First-principles data

According to GGA-PBE, monoclinic CdHgS2 (Cm) has a conventional cell volume (16 atoms) of 427.2 Å³.

According to r²SCAN, rhombohedral Al4NiRh2 (R-3m) has a unit cell volume (hexagonal axes) of 297.1 Å³, a number of formula units Z of 3 and a volume per atom of 14.15 Å³.

According to r2SCAN+rVV10, monoclinic Bi2Cs3O12Ta3 (C2/m) has a conventional cell volume of 790.0 Å³, a number of formula units Z of 2 and a volume per atom of 19.75 Å³.

At the r²SCAN level, GaTeI (Pnnm) shows a unit cell volume of 453.0 Å³ and a number of formula units Z of 4.

At the GGA-PBEsol level, trigonal S6V5 (P-31c) shows a cell volume of 303.6 Å³ and a number of formula units Z of 2.

At the r²SCAN level, hexagonal CdS2Sn (P6_3mc) shows a cell volume (Z = 2) of 213.2 Å³ and a volume per atom of 26.65 Å³.

According to r²SCAN, Ba3SrZnAu (Pmm2) has a unit cell volume of 251.3 Å³ and a number of formula units Z of 1.

At the GGA-PBEsol level, tetragonal Hg3STe2 (I-4m2) shows a unit cell volume (Z = 2) of 377.0 Å³.